Computed values

When BaAg2O2 in I4_1/amd is calculated with DFT (r2SCAN), the rms atomic displacement of silver per Cartesian direction at 0 K is 0.047 Å, the rms atomic displacement of barium per Cartesian direction at 0 K is 0.041 Å and the rms atomic displacement of oxygen per Cartesian direction at 0 K is 0.069 Å.

We ran r2SCAN with HSE06's shift on Ge–Te–Se–S glass (27 at.% Ge, 36 at.% Te, 27 at.% Se and 10 at.% S) (remark: a learned potential made the glass) and found that its optical constant n at 1550 nm is 3.345.

When NaKH2 in R3m is calculated with MACE-MPA-0+D3(BJ) (machine-learned potential) (remark: without LO-TO splitting), the highest optical phonon frequency at Γ is 931 cm-1.

When CB electrons in C14H18CdO12S2 in P-1 is calculated with HSE06 + SOC, the Seebeck coefficient α for a doping density of 1e+18/cm³ at 900 K is -717 uV/K, the Seebeck coefficient α for a doping density of 1e+19/cm³ at 900 K is -519 uV/K, the Seebeck coefficient α for a doping density of 1e+20/cm³ at 900 K is -320 uV/K and the Seebeck coefficient α for a doping density of 1e+21/cm³ at 900 K is -114 uV/K.

When Ag2PbOsCl8 in P2/m is calculated with r2SCAN+rVV10, the magnitude of the Os spin magnetic moment with spin-orbit coupling is 0.93 μ_B.

We ran r2SCAN+rVV10 on VNiC in P-62m (on the lattice of TiNiC) and found that its net spin moment is 0.21 μ_B/atom.

We ran DFT (r2SCAN) on a ScAuAgGa(110) slab in F-43m (6.9 Å thick film) and found that its mean nearest-neighbour distance is 2.726 Å, its vertical distance between the film's topmost and bottommost nuclei is 5.353 Å and its minimum interatomic distance is 2.695 Å.

We ran r2SCAN+rVV10 with HSE06 band edges on CsF(100) [Fm-3m] on top of BaSnO3(100) [Pm-3m] and found that its VBM of CsF relative to BaSnO3 is -2.34 eV and its CBM of CsF relative to BaSnO3 is 2.42 eV.

We ran BEEF-vdW on vanadium aluminum carbide MAX phase in P6_3/mmc and found that its atomic volume is 12.0 A^3/atom.

We ran DFT-PBEsol on Pb3SnO in Pm-3m and found that its bulk elastic modulus is 61 GPa.

When Ti6Ru7Al16 in Fm-3m is calculated with DFT (r2SCAN) (remark: has imaginary modes), the lowest phonon frequency ω_min (imaginary shown as negative) is -50 cm-1 and the ω_max is 408 cm-1.

When the ZnCdTe (Zn content 6.25%)/HgCdTe (Hg content 31.25%) interface (substrate: CdTe(001)) is calculated with HSE06 + SOC, the CBM of Hg0.3125Cd0.6875Te relative to Zn0.0625Cd0.9375Te is -0.420 eV, the VBM of Zn0.0625Cd0.9375Te relative to Hg0.3125Cd0.6875Te is -0.153 eV, the calculated energy gap of Zn0.0625Cd0.9375Te is 1.268 eV and the calculated energy gap of Hg0.3125Cd0.6875Te is 0.696 eV.